Within r²SCAN+rVV10, KSc₂ZrO₂N₂ [R-3m] is found to have a lowest plasma energy ħω_p over all polarisations of 0.24 eV, a second-largest principal plasma energy ħω_p as a fraction of the largest of 1, a solar absorptivity of a planar surface of 57 %, a visible light transmittance of a film 10 nm thick of 69 %, a plasmonic figure of merit −ε′/ε″ at 633 nm of 0.10 and a 633 nm reflectivity of 40 %.